Calculated properties

Formula & Space group & Case & Theory & Remark & Theoretical energy band gap [eV] & experiment \\
\hline
aluminum nitride & P4$_2$/mnm, No. 136 & -1% biaxial strain in the (110) plane & WC & - & 3.9 & unstrained AlN (P63mc): band gap = 6.23 eV (300 K) \\
Pt-Cu-Zn compound PtCu$_5$Zn$_6$ & Immm, No. 71 & (001) face, 5.7 Å film & GGA-PBEsol & - & 0.0 & - \\
C$_8$H$_8$OS$_2$ & P$\bar{1}$, No. 2 & +1.5% biaxial strain in the (001) plane, other dimensions held & GW (G0W0@r2SCAN) & - & 4.0 & - \\
Eu$_3$ReO$_6$ (europium rhenium oxide) & P2$_1$/c, No. 14 & - & HSE & - & 0.3 & - \\
NaHoS$_2$ (sodium holmium sulfide) & R$\bar{3}$m, No. 166 & - & HSE & 4f levels left out & 3.2 & - \\
LaFI$_2$ & - & 2D slab, two layers, turned 180°, I over F & HSE12 & - & 4.1 & - \\
Cr-Mn compound Cr$_2$Mn & Cmcm, No. 63 & +0.8% biaxial strain in the (010) plane & r²SCAN & - & 0.0 & - \\
C$_{18}$H$_{48}$GeSi$_4$ & R3, No. 146 & - & r2SCAN+rVV10 & - & 5.0 & - \\
MgCd$_3$S$_4$ (magnesium cadmium sulfide) & P3m1, No. 156 & - & GGA-PBEsol & - & 1.4 & - \\
Y-Rh-Ir compound YRhIr & Imma, No. 74 & - & r²SCAN & - & 0.0 & - \\
AgGaSnTe$_4$ (silver gallium tin telluride) & I$\bar{4}$, No. 82 & - & r2SCAN+rVV10 & - & 0.8 & - \\
Mo-Ni-Ga compound MoNi$_2$Ga & P4/mmm, No. 123 & on the lattice of MoNi2Al & GGA-PBEsol & - & 0.0 & - \\
CrFeRu2 & Amm2 & - & HSE & - & 0.0 & - \\
BaCa$_2$CdBr$_8$ (barium calcium cadmium bromide) & P2/m, No. 10 & - & HSE & - & 4.4 & - \\
Cu2Cr3GeS8 & R-3m & - & r²SCAN & - & 0.0 & - \\
Zr4TaC5 & I4/m & - & HSE & - & 0.0 & - \\
LaCeAl2O6 & P4/mmm & - & HSE & - & 3.3 & - \\
Y-Pt-Zn-Al compound YPtZnAl$_2$ & I4mm, No. 107 & (100) face, 12.2 Å film & TM & - & 0.0 & - \\
SrCu(SO4)2 & P-1 & - & HSE & - & 4.1 & - \\
AuRbPo & Cmcm, No. 63 & - & HSE & - & 2.0 & - \\
Nb-Al compound Nb$_3$Al$_5$ & Pmmm, No. 47 & - & HSE & - & 0.0 & - \\
GaAg$_2$BO$_4$ & Pmn2$_1$, No. 31 & - & r²SCAN & - & 1.0 & - \\
YTaSi (yttrium tantalum silicide) & P4/nmm, No. 129 & - & r²SCAN & - & 0.0 & - \\
La$_4$Mg$_4$N$_4$SO$_3$ & Cm, No. 8 & +1.5% biaxial strain in the (001) plane & PBEsol0 & - & 2.4 & - \\